First-principles data

Al$_3$Au$_4$SnSr$_2$ in P$\bar{4}$m2 by DFT (r2SCAN) → formation energy -0.66 eV/atom
ordered Ba$_{0.5}$Sr$_{0.5}$Sb$_2$ in Pm by r2SCAN+rVV10 → resistivity times mean free path along worst axis 989 ×10⁻¹⁶ Ω m²
Mo$_2$TaTi in F$\bar{4}$3m by DFT-PBEsol → lowest optical phonon at the zone centre (negative if imaginary) 166.5 cm⁻¹, electron-phonon coupling constant λ 0.589, electrons' mean free path at 300 K 4.901 nm
K$_2$SSe$_5$Sn$_2$ in P1 by DFT (r2SCAN) → volume 31.5 Å³/atom
Bi$_2$Hf$_6$Pd in P$\bar{6}$2m by DFT (r2SCAN) → quadrupole coupling size (Bi) 13.0 MHz, highest NQR line (Bi) 2.16 MHz
NbPdSi in Pnma, (2 1 0) face, terminated by Si over Nb by DFT (r2SCAN) → outer atoms move out from slab middle (Si) 0.00 Å
AuBa$_2$N in R$\bar{3}$m by r2SCAN+D3(BJ) → calculated widest gap near the Fermi level 0.731 eV, calculated gap between filled and empty levels 0.731 eV
As$_2$ScZr in R$\bar{3}$m by DFT (r2SCAN) → absorption of a small sphere in water (400 to 700 nm) 13 μm²/μm³, absorption of a small sphere in water (700 to 1350 nm) 12 μm²/μm³
CsSnTe$_3$Y in P2$_1$/m by r2SCAN+rVV10 → mean Bader charge (Cs) 0.78 e, mean Bader charge (Y) 1.87 e, mean Bader charge (Sn) 0.51 e, mean Bader charge (Te) -1.05 e
L12 TaRh3 in Pm-3m, In substituting for Ta, 1 in 8 by TM → density of states within about 0.4 eV of the Fermi level 0.657 states/eV per atom
CaMg$_3$Ni$_2$ in P6/mmm by DFT (r2SCAN) → states at the Fermi level 0.58 per eV per atom
NTi$_2$Zn MAX phase, -2.4% uniaxial strain along [1-100] by DFT-PBEsol → lowest optical phonon at the zone centre (negative if imaginary) 81.76 cm⁻¹
double perovskite CoNbO$_6$Sr$_2$ in Fm$\bar{3}$m, (3 1 1) face, terminated by a half-occupied layer of Nb over SrO$_3$, from the bulk band edges by r2SCAN+U → surface electron affinity 3.36 eV
Al$_3$Cu in Pm$\bar{3}$m by DFT-PBEsol → density of states within about 0.2 eV of the Fermi level 0.359 states/eV per atom, mean Fermi velocity 12.04 10⁵ m/s, Drude plasma energy (mean over directions) 10.57 eV, resistivity times mean free path, ρλ (mean over directions) 5.991 10⁻¹⁶ Ω m²
Ca$_2$Ga$_3$ in Fdd2 by DFT (r2SCAN) → resistivity times mean free path along worst axis 31.4 ×10⁻¹⁶ Ω m²
crystalline Al$_3$Ta/HfO$_2$ interface, with 4.5 interfacial O atoms per nm² by r2SCAN with HSE06 band edges (remark: a learned potential made the glass; doubtful) → hole barrier 4.259 eV
Br$_6$GeMnRb$_2$ in Fm$\bar{3}$m by r2SCAN+U+rVV10 → nearest neighbours (Mn–Br) 2.66 Å, nearest neighbours (Ge–Br) 2.74 Å, nearest neighbours (Rb–Br) 3.82 Å
As$_3$Cd$_2$I in C2/c by r2SCAN+rVV10 → energy above hull 0.0 meV/atom, cohesive energy 2.51 eV/atom, density 6.00 g/cm³, formation energy with spin-orbit coupling -0.289 eV/atom
cubic ZnS (110) deposited on rhombohedral Ba$_3$W$_2$O$_9$ (11$\bar{2}$3) by r2SCAN+rVV10 → work of separation 0.545 J/m², shortest distance across 1.96 Å, interface dipole 1.56 eV
CuIn$_3$Sb$_2$Te$_2$ in P$\bar{4}$m2 by r2SCAN with independent particles and HSE06's gap, where absorption reaches 1 per μm → photon energy at which absorption reaches 1 per μm 0.76 eV
K$_5$N$_{12}$O$_{12}$Sc$_6$Zr$_{12}$ in C2/m by DFT (r2SCAN) → formation energy -2.50 eV/atom
BaLu$_2$O$_4$ in Pnma by an independent-particle absorption spectrum (r2SCAN, shifted to HSE06's gap) → refractive index at 589 nm, if that lies below the direct gap 2.00, calculated height of the onset of absorption above the band gap 0.67 eV, birefringence at 589 nm 0.025, refractive index at 589 nm 2.00
Ba2ScCrN4 in P-1 by DFT (r2SCAN) → calculated least direct gap 0.65 eV
CdI$_4$S$_8$Sb$_6$ in P$\bar{1}$ by r2SCAN+rVV10 → gap slope with pressure -49.6 meV/GPa, calculated gap slope with log volume 1.04 eV, calculated least direct gap slope with log volume 0.63 eV, hydrostatic bulk modulus 21.0 GPa
Ag$_2$Mg$_{15}$Sr$_2$ in R$\bar{3}$m by DFT (r2SCAN) → absorption of a small sphere in water (400 to 700 nm) 13 μm²/μm³, absorption of a small sphere in water (700 to 1350 nm) 3.1 μm²/μm³
Br$_6$Mg$_2$Ni in C2/m by hybrid DFT (HSE06) → calculated layer band gap 3.68 eV
Cu$_2$HgSSe$_3$Si in Cm by DFT (r2SCAN) → highest phonon frequency 481 cm-1, highest longitudinal phonon frequency at gamma 481 cm-1, mean phonon frequency 172 cm-1, Debye temperature of the mean phonon frequency 330 K, widest phonon gap 87 cm-1, zero point energy 32.0 meV/atom
N$_2$ScSn$_2$Ti$_3$ in P3m1 by DFT (r2SCAN) → colour CIELAB (L*) 77, colour CIELAB (a*) -2, colour CIELAB (b*) 6, colour CIELAB (C*) 6
belloite (ClCuHO) by r2SCAN+U+rVV10 → calculated least direct gap 1.88 eV
CuF$_8$K$_2$Rb in P2/m by DFT (r2SCAN) → nearest neighbours (Cu–F) 1.78 Å, nearest neighbours (F–F) 1.94 Å, nearest neighbours (K–F) 2.58 Å, nearest neighbours (Rb–F) 2.88 Å
GeSn$_2$ in P3m1 by DFT (r2SCAN) → lowest optical phonon at the zone centre (negative if imaginary) 27.00 cm⁻¹
CsLuF4 in Cmcm by DFT (r2SCAN) → electrons per atom (filled shells, F 2p) 5.6, band centre from the valence band top (filled shells, F 2p) -2.00 eV